Calculated properties

Formula; Space group; Theory; Remark; Result
TbPdSb2; P4/nmm; r2SCAN; -; "unit cell volume (Z = 2) 188.0 Å³; volume per atom 23.50 Å³"
AuCdPtY; F-43m, No. 216; r2SCAN+rVV10; -; unit cell volume (16 atoms) 314.6 Å³
BiHf₇O₃₂Zr₈; Cmm2, No. 35; r2SCAN; -; unit cell volume (Z = 4) 2189 Å³
AlB₂Ga₃N₆; Cm, No. 8; MACE-MPA-0 (machine-learned potential); -; "unit cell volume 317.1 Å³; number of formula units Z 2; volume per atom 13.21 Å³"
Gd2O3; P63/mmc; LDA+U; -; "unit cell volume (Z = 2) 154.3 Å³; volume per atom 15.43 Å³"
Br₆In₂RbY; R3, No. 146; r2SCAN; -; "unit cell volume (hexagonal axes) 1186 Å³; number of formula units Z 3; volume per atom 39.53 Å³"
MoCoCu2; P4/mmm; EAM (force field); -; "unit cell volume 50.29 Å³; number of atoms in the cell 4"
AgF₆GeRb; P3m1, No. 156; PBE; -; unit cell volume (9 atoms) 154.3 Å³
Hf₃P₂; Pnma, No. 62; r2SCAN; -; "unit cell volume 358.0 Å³; number of formula units Z 4"
At₃BrN₄Sn₄; Fmm2, No. 42; r2SCAN+D3(BJ); -; "unit cell volume (Z = 4) 1172 Å³; volume per atom 24.41 Å³"
KLa₄O₄Te₃Tl; I4mm, No. 107; r2SCAN; -; "unit cell volume 656.8 Å³; number of atoms in the cell 26; volume per atom 25.26 Å³"
MgScIrSn; F-43m; LDA; -; "unit cell volume 269.8 Å³; number of atoms in the cell 16"
AlB2-type B₂Lu; -; BLYP; -; unit cell volume (3 atoms) 34.50 Å³
InN₂Sc; P3m1, No. 156; revTPSS; -; "unit cell volume 60.66 Å³; number of formula units Z 1"
BaGaN; P4/nmm, No. 129; PBEsol; -; unit cell volume (6 atoms) 125.9 Å³
zinc blende CW; -; PET-OMAD-S (machine-learned potential); -; "unit cell volume (8 atoms) 101.5 Å³; volume per atom 12.69 Å³"
CoNi7B4; Amm2; PBEsol; -; "unit cell volume 203.2 Å³; number of formula units Z 2"
As₂O₆Sr; C2/m, No. 12; PET-MAD-S 1.6 (machine-learned potential); -; unit cell volume (18 atoms) 231.4 Å³
CoNiRuSi₆; Imm2, No. 44; PET-OMat-S (machine-learned potential); -; "unit cell volume (18 atoms) 248.8 Å³; volume per atom 13.82 Å³"
Mg2HgZnS4; P4mm; PET-OMAD-S (machine-learned potential); doubtful: it relaxed to a cell whose proportions differ from the given one's by over 8%; "unit cell volume 147.8 Å³; number of formula units Z 1"
CsS₂Sc; P6₃/mmc, No. 194; r2SCAN+SOC; -; "unit cell volume 207.1 Å³; number of atoms in the cell 8"
C4H4Br2CuN8O6; P21/c; r2SCAN+rVV10; -; unit cell volume (Z = 2) 572.5 Å³
K₃Rb₃S₂Se₃Te; R3, No. 146; PBEsol; -; "unit cell volume (hexagonal axes) 1281 Å³; number of atoms in the cell 36"
CaO₂Sr; P4/mmm, No. 123; PET-OMat-S (machine-learned potential); -; unit cell volume (4 atoms) 64.03 Å³